| compound | symmetry | functional | remark | result |
|---|---|---|---|---|
| tetragonal TaNbRu2 | P4/mmm | r2SCAN | - | unit cell volume 63.44 Å³; number of formula units Z 1; volume per atom 15.86 Å³ |
| Li | Fm-3m | PBEsol | - | unit cell volume (4 atoms) 80.05 Å³; volume per atom 20.01 Å³ |
| orthorhombic Ba4AlSn3 | Pmm2 | PBE | - | unit cell volume 318.2 Å³; number of formula units Z 1 |
| triclinic TaW8Sb15O48 | P1 | r²SCANh | - | unit cell volume 1013 Å³; number of formula units Z 1 |
| hexagonal SnO2 | P6_422 | MACE-MPA-0 (machine-learned potential) | - | unit cell volume 206.6 Å³; number of formula units Z 3 |
| tetragonal TaTiRu2 | P4/mmm | PBEsol | - | unit cell volume (4 atoms) 59.06 Å³; volume per atom 14.76 Å³ |
| Ca2MnI6 | P-31m | rVV10 | - | unit cell volume 342.0 Å³; number of formula units Z 1 |
| cubic Rb4Te | Pm-3m | PBE | - | unit cell volume (5 atoms) 374.1 Å³ |
| rhombohedral ErCuO3 | R-3c | SevenNet-0 (machine-learned potential) | not the ground state | unit cell volume (hexagonal axes) 323.6 Å³; number of formula units Z 6 |
| monoclinic NaSbS2 | - | r2SCAN | - | unit cell volume 390.9 Å³; number of formula units Z 4 |
| trigonal HfSi5C6 | P3m1 | LDA | - | unit cell volume 131.4 Å³; number of atoms in the cell 12 |
| tetragonal LiLa(CN2)2 | I4/mcm | r2SCAN | - | unit cell volume (Z = 4) 400.0 Å³ |
| monoclinic Hf3Si3N8 | C2 | PET-MAD-S 1.6+D3(BJ) (machine-learned potential) | - | unit cell volume (Z = 2) 322.4 Å³ |
| tetragonal MnIr5Zn2B2 | P4/mbm | r2SCAN | - | unit cell volume 253.2 Å³; number of formula units Z 2 |
| cubic HfTi3P4 | Pm-3m | r²SCAN+rVV10+SOC | - | unit cell volume 128.7 Å³; number of atoms in the cell 8 |
| Cd6SSe2Te3 | C2 | PBE | - | unit cell volume (24 atoms) 630.6 Å³ |
| rhombohedral LaCuSO | R3m | LDA+U | - | unit cell volume (hexagonal axes, 12 atoms) 258.3 Å³; volume per atom 21.53 Å³ |
| hexagonal BaZrS3 | P6_3/mmc | PET-OMat-S (machine-learned potential) | - | unit cell volume (10 atoms) 259.9 Å³ |
| hexagonal MoP | - | PBEsol | - | unit cell volume 28.40 Å³; number of formula units Z 1; volume per atom 14.20 Å³ |
| orthorhombic CsYZnTe3 | Cmcm | r2SCAN | - | unit cell volume (24 atoms) 886.3 Å³ |
| orthorhombic H2O | C222_1 | r²SCAN+rVV10 | - | unit cell volume (Z = 8) 204.7 Å³ |
| rhombohedral ZrWCSi | R3m | r2SCAN | - | unit cell volume (hexagonal axes) 174.7 Å³; number of formula units Z 3 |
| orthorhombic In2Ga3TiSb6 | Pmm2 | PET-OMat-S (machine-learned potential) | - | unit cell volume (Z = 1) 390.6 Å³ |
| orthorhombic Sc2ZnSe | Cmcm | PET-MAD-S 1.6 (machine-learned potential) | - | unit cell volume 320.2 Å³; number of atoms in the cell 16; volume per atom 20.01 Å³ |
| monoclinic La2ScAlO6 | C2/m | r2SCAN | - | unit cell volume (20 atoms) 241.6 Å³ |
| monoclinic GdCuS2 | P2_1/c | PBE+U | - | unit cell volume 307.7 Å³; number of atoms in the cell 16; volume per atom 19.23 Å³ |
| monoclinic In2Ga3P2As3 | Cm | PBEsol | - | unit cell volume 472.7 Å³; number of atoms in the cell 20 |
| orthorhombic Nb2PdSn2 | Pma2 | r2SCAN | - | unit cell volume 1564 Å³; number of atoms in the cell 80 |
| hexagonal ZrPtAl | P-62m | SOGGA | - | unit cell volume (9 atoms) 156.1 Å³; volume per atom 17.34 Å³ |
| triclinic BrF2 | P1 | r²SCAN+rVV10 | - | unit cell volume 114.7 Å³; number of atoms in the cell 6 |
| orthorhombic Fe2CoPt3Ni2 | Fmm2 | EAM (force field) | - | unit cell volume (Z = 4) 382.2 Å³; volume per atom 11.95 Å³ |
| orthorhombic KGaSnSe4 | I222 | vdW-DF3-opt2 | - | unit cell volume (Z = 2) 424.1 Å³ |